First-principles data

MACE-MPA-0 (machine-learned potential) predicts that Y2CrCoO6 [P-6m2] has a unit cell volume of 127.3 Å³ and a number of atoms in the cell of 10.
r²SCAN predicts that Na3Be2(N3)N2 [Aea2] has a unit cell volume of 469.2 Å³ and a number of atoms in the cell of 40.